Computed values

* Al3Ta3Ti2 (Pmmm, #47): r²SCAN plasma energy 3.44 eV, root-mean-square Fermi velocity 3.22 ×10⁵ m/s, bulk resistivity × electron mean free path 14.8 ×10⁻¹⁶ Ω m², min. plasma freq. 3.30 eV, highest plasma frequency ω_p in any direction 3.52 eV, product of resistivity and electron mean free path along the most favourable axis 13.8 ×10⁻¹⁶ Ω m²
* RhVTa (P4mm, #99): r²SCAN plasma energy 4.14 eV, root-mean-square Fermi velocity 3.90 ×10⁵ m/s, bulk resistivity × electron mean free path 12.5 ×10⁻¹⁶ Ω m², min. plasma freq. 2.05 eV, highest plasma frequency ω_p in any direction 4.86 eV, product of resistivity and electron mean free path along the most favourable axis 9.02 ×10⁻¹⁶ Ω m²
* La2Ba2Sb2O (I4/mmm, #139): r2SCAN+rVV10 plasma energy 2.31 eV, root-mean-square Fermi velocity 3.17 ×10⁵ m/s, bulk resistivity × electron mean free path 33.8 ×10⁻¹⁶ Ω m², min. plasma freq. 1.09 eV, highest plasma frequency ω_p in any direction 2.72 eV, product of resistivity and electron mean free path along the most favourable axis 25.1 ×10⁻¹⁶ Ω m²
* Sn2Pt (Pnnm, #58): r²SCAN plasma energy 6.19 eV, root-mean-square Fermi velocity 8.36 ×10⁵ m/s, bulk resistivity × electron mean free path 11.5 ×10⁻¹⁶ Ω m², min. plasma freq. 5.78 eV, highest plasma frequency ω_p in any direction 6.66 eV, product of resistivity and electron mean free path along the most favourable axis 10.2 ×10⁻¹⁶ Ω m²